First-principles data

| Crystal | Space group | Theory | Result | experimental value |
|---|---|---|---|---|
| TlAl(BO3)2 | R-3 | DFT (r2SCAN) | m* of holes parallel to the (001) plane 2.1 m0; mh* along c 14 m0 | - |
| wurtzite indium monoantimonide | - | r2SCAN+rVV10 | m* of holes parallel to the (001) plane 0.43 m0; mh* along c 0.65 m0 | InSb (F-43m): hole mass = 0.39 m_e (density-of-states), hole mass = 0.4 m_e (density-of-states) |
| V2SiO5 | Fddd | r2SCAN+U | effective hole mass parallel to a 1.9 m0; mh* along b 2.3 m0; mh* along c 2.4 m0 | - |
| AgPdF6 | P-1 | DFT (r2SCAN) | hole mass 22° off the (010) normal 7.1 m0; hole effective mass at 25° from the normal to the bc plane 9.1 m0; hole effective mass mh* at 28° from [001] 15 m0 | - |
| La2MgRuO6 | R-3 | DFT (r2SCAN) | m* of holes parallel to the (001) plane 8.5 m0; mh* along c 2.3 m0 | - |
| LiVMoO6 | Cm | DFT (r2SCAN) | hole effective mass at 8° from the a axis 2.2 m0; hole effective mass at 8 degrees from the direction perpendicular to the ab plane 3.5 m0; mh* along b 4.2 m0 | - |
| Cs3KAu2As2 | Pm | r2SCAN+rVV10 | effective hole mass 9° away from the [10−1] direction 1.2 m0; mh* along b 2.0 m0; effective hole mass 5° away from the [101] direction 3.5 m0 | - |
| Rb4AsH | C2/c | r2SCAN+rVV10 | mh* along b 2.2 m0; hole effective mass at 11 degrees from the direction perpendicular to the ab plane 3.9 m0; hole effective mass at 11° from the a axis 7.5 m0 | - |
| Cs3HF2 | I4/mmm | r2SCAN+rVV10 | m* of holes parallel to the (001) plane 0.63 m0 | - |
| LiCdScBr6 | P-31c | r2SCAN+rVV10 | m* of holes parallel to the (001) plane 6.7 m0; mh* along c 1.0 m0 | - |
| La2MgH8 | Immm | DFT (r2SCAN) | mh* along c 0.40 m0; effective hole mass parallel to a 0.42 m0; mh* along b 0.46 m0 | - |
| Rb2AsI5 | I4mm | r2SCAN+rVV10 | m* of holes parallel to the (001) plane 1.6 m0; mh* along c 4.8 m0 | - |
| Rb2CdBr4 | P21/m | r2SCAN+rVV10 | mh* along b 0.42 m0; hole effective mass at 2° from the a axis 16 m0; hole effective mass at 2 degrees from the direction perpendicular to the ab plane 39 m0 | - |
| KBa2NpO5 | Immm | DFT (r2SCAN) | mh* along b 15 m0 | - |
| Cs6PoO6 | R-3 | DFT (r2SCAN) | m* of holes parallel to the (001) plane 7.2 m0; mh* along c 11 m0 | - |
| MgScCrS4 | Imma | DFT (r2SCAN) | mh* along b 0.59 m0; effective hole mass parallel to a 3.9 m0; mh* along c 4.0 m0 | - |